DFT results

Ni12AgSb3 [P4/mmm, no. 123] by DFT-r2SCAN -> cell volume (Z = 1) 199.4 Å³
Ni9AlSn2 [P4/mmm, no. 123] by PET-OMat-S (machine-learned potential) -> cell volume 148.2 Å³, number of atoms in the cell 12
IrV2O5 [Pm, no. 6] by r2SCAN+U -> cell volume (48 atoms) 499.7 Å³
ordered In0.5Ga0.5Se0.5Te0.5 [R3m, no. 160] by r2SCAN+D3(BJ) -> cell volume (hexagonal axes) 359.0 Å³, number of atoms in the cell 12, volume per atom 29.92 Å³